Compound & Symmetry & System & Method & Remark & Result \\
\hline
AgIn3Sn2 & Cmmm & - & DFT-r2SCAN & - & number of 4d electrons per silver atom in filled states 9.8; occupied Ag 4d band center relative to the Fermi level -5.21 eV; number of 5s electrons per indium atom in filled states 1.4; occupied In 5s band center relative to the Fermi level -4.47 eV; number of 5p electrons per indium atom in filled states 1.7; occupied In 5p band center relative to the Fermi level -3.82 eV \\
anatase TiO2 & I41/amd & Se on O's site, in the growth that favours it most & r2SCAN with HSE06 band edges & further charges may be stable & formation energy at the VBM for charge state +3 -3.77 eV; formation energy at the VBM for charge state 0 2.94 eV \\
HfS3 & P21/m & - & HSE06+D3 & - & average volume per atom 19.6 Å³ per atom \\
Cu2AuGeTe4 & I-42m & - & r2SCAN+rVV10 & - & calculated Eg (with SOC) 0.00 eV \\
alpha-magnesium orthogermanate & - & Al(Mg) center, 4c site (0.22, 0.25, 0.49), most favorable growth conditions for this defect & r2SCAN with HSE06 band edges & further charges may be stable & formation energy with the Fermi level at midgap -0.08 eV \\
Cs2SnAs2 & Ibam & electrons & HSE06 + SOC & - & thermoelectric power (TEP) at 900 K with doping of 1e+18 per cubic centimetre -748 uV/K; thermoelectric power (TEP) at 900 K with doping of 1e+19 per cubic centimetre -550 uV/K; thermoelectric power (TEP) at 900 K with doping of 1e+20 per cubic centimetre -353 uV/K; thermoelectric power (TEP) at 900 K with doping of 1e+21 per cubic centimetre -160 uV/K \\
HfNiSb & P-6m2 & - & DFT-r2SCAN & - & magnitude of e²qQ/h at the Ni site 12.9 MHz; highest pure quadrupole resonance frequency of nickel 6.43 MHz; principal EFG component Vzz at the Sb site 0.27 ×10²¹ V/m²; Sb quadrupolar asymmetry parameter ηQ 0.00; magnitude of e²qQ/h at the Sb site 3.56 MHz; highest pure quadrupole resonance frequency of antimony 1.07 MHz \\
Bi2TiO5 & Cmc21 & - & r2SCAN+rVV10 & - & magnetization M 0.00 μB/atom \\
Heusler Fe2TiGe & - & temperature: 600, doping: 21 & r2SCAN's bands with HSE06's correction to the gap (with spin-orbit coupling) & - & calculated CBM − VBM energy difference with spin-orbit interaction (negative for overlap) 1.75 eV \\
TiIn3 & I4/mmm & - & BEEF-vdW & - & E_form 0.01 eV atom⁻¹ \\
CsMnBr3 & P63/mmc & - & r2SCAN+U+rVV10 & - & me* 3.40 m_0 \\
TbSnGe & Cmcm & - & DFT-r2SCAN & - & terbium 5d density of states at the Fermi energy per eV per terbium atom 0.51; tin 5s density of states at the Fermi energy per eV per tin atom 0.034; tin 5p density of states at the Fermi energy per eV per tin atom 0.39; germanium 4s density of states at the Fermi energy per eV per germanium atom 0.020; germanium 4p density of states at the Fermi energy per eV per germanium atom 0.21 \\
SrTeS2 & C2/c & - & r2SCAN + SOC & The undoped crystal's own electrons and holes change the coefficient by 10 μV/K or more up to 10¹⁹ per cm³ at 900 K, and the second set's often at heavier doping and lower temperature too. Those values, of which some even have their sign reversed, hang on the gap, and on giving electrons and holes the same relaxation time. r2SCAN usually makes a gap too narrow. HSE06 gives these bands a gap of 1.45 eV & intrinsic electrical conductivity in the most conductive direction divided by the relaxation time at 600 K 0.0031 ×10¹⁸ per Ω m s; intrinsic electrical conductivity in the most conductive direction divided by the relaxation time at 900 K 0.10 ×10¹⁸ per Ω m s; relaxation-time-normalized conductivity at 600 K (undoped, second-highest principal value) 0.0030 ×10¹⁸ per Ω m s; relaxation-time-normalized conductivity at 900 K (undoped, second-highest principal value) 0.10 ×10¹⁸ per Ω m s; electrical conductivity divided by relaxation time (undoped, third-best conducting axis, 600 K) 0.00039 ×10¹⁸ per Ω m s; electrical conductivity divided by relaxation time (undoped, third-best conducting axis, 900 K) 0.013 ×10¹⁸ per Ω m s \\
Rh2PdPt & P4mm & - & DFT-r2SCAN & - & unscreened Drude ħω_p 6.72 eV; minimum principal-axis bare plasma energy ħω_p,min 6.06 eV; energy of the lowest-lying plasmon 8.39 eV; −Re(ε)/Im(ε) at a wavelength of 633 nm 1.1; solar absorptivity of the opaque material 18 %; visible light transmittance of a 10 nm film 13 % \\
MgCu2Ga3 & Immm & - & DFT-r2SCAN & - & average volume per atom 15.5 Å³ per atom \\
In6PoO12 & R-3 & - & r2SCAN + SOC & - & magnitude of the valence-band spin splitting 0.00 meV; coefficient α of the SOC-induced valence-band spin splitting 0.00 eV Å; conduction-electron spin splitting 0.00 meV; conduction-band spin-splitting coefficient α 0.00 eV Å \\
Au2Al2Se3S & C2 & - & DFT-r2SCAN & - & average volume per atom 23.6 Å³ per atom \\
SrAg3As2 & C2/m & - & DFT-r2SCAN & - & optical dielectric constant (real part, 633 nm) 10; imaginary part of the dielectric function at 633 nm 12 \\
C15 YFe2 & Fd-3m & - & HSEsol & - & E_form 0.13 eV atom⁻¹ \\
Pd6Ag5Sb & Immm & - & DFT-r2SCAN & - & mean Bader effective charge QB of Pd -0.20 e; mean Bader effective charge QB of Ag 0.10 e; mean Bader effective charge QB of Sb 0.69 e \\
Ti3Pd2Pt3 & Immm & - & DFT-r2SCAN & - & wavelength of the reflectance dip 600 nm; R at the reflectance dip 50 % \\
C12H10Br6CuN2O2 & P21/c & - & r2SCAN+rVV10 & - & magnitude of e²qQ/h at the Cu site 25.2 MHz; highest pure quadrupole resonance frequency of copper 13.3 MHz; principal EFG component Vzz at the O site 13.9 ×10²¹ V/m²; O quadrupolar asymmetry parameter ηQ 0.84; magnitude of e²qQ/h at the O site 8.58 MHz; highest pure quadrupole resonance frequency of oxygen 2.33 MHz \\
Fe2Ni3Pd2 & C2/m & - & DFT-r2SCAN & - & stiffness matrix element C46 -2.4 GPa \\
VCoNi2Si5 & Imm2 & (010) surface, 3.8 Å film & DFT-HSE06 & - & conduction band minimum below the vacuum level 4.35 eV \\
SrLa2F8 & Cm & - & DFT-r2SCAN & signs depend on the cell's orientation & SHG tensor component d33 0.14 pm/V; SHG tensor component d13 -0.09 pm/V; SHG tensor component d32 0.08 pm/V; SHG tensor component d31 -0.03 pm/V; SHG tensor component d11 0.03 pm/V; SHG tensor component d12 -0.01 pm/V \\
C19H11Cl2MnN3 & P-1 & - & r2SCAN+rVV10 & - & mean atomic spin moment of manganese including its induced spin density 5 μB \\
ZnPdAu6 & I4/mmm & on the lattice of CdPdAu6 & DFT-HSE06 & - & lowest optical-branch frequency at the BZ center (negative for an imaginary mode) 48.87 cm-1 \\
Mg3Cu2Ga9 & Immm & - & DFT-r2SCAN & - & number of 3d electrons per copper atom in filled states 9.7; occupied Cu 3d band center relative to the Fermi level -3.83 eV; number of 4s electrons per gallium atom in filled states 1.1; occupied Ga 4s band center relative to the Fermi level -6.86 eV; number of 4p electrons per gallium atom in filled states 2.5; occupied Ga 4p band center relative to the Fermi level -4.00 eV \\
perovskite yttrium scandate & - & - & DFT-r2SCAN & - & electronic dielectric constant 4.35; wavenumber of the lowest optical phonon at the Γ point 96 cm-1; highest Γ-point phonon frequency including LO–TO splitting 705 cm-1; mean polar phonon frequency 167 cm-1 \\
NaRhBr4 & C2/m & - & r2SCAN + SOC & - & magnitude of the valence-band spin splitting 0.00 meV; coefficient α of the SOC-induced valence-band spin splitting 0.00 eV Å; conduction-electron spin splitting 0.00 meV; conduction-band spin-splitting coefficient α 0.00 eV Å \\
Cs2RbInAs2 & Ibam & - & r2SCAN+rVV10 & - & energy above hull (E_hull) 0.0 meV/atom; atomization energy per atom 2.49 eV atom⁻¹; density 4.54 g cm⁻³ \\
RbLi2AsBr6 & R-3 & - & DFT-PBEsol & - & hole effective mass (harmonic mean over directions) 2.140 m_0; Voigt–Reuss–Hill shear modulus 7.24 GPa; Young's modulus E in the Hill approximation 18.42 GPa; elastic stiffness constant C11 31.62 GPa; elastic stiffness constant C12 9.38 GPa \\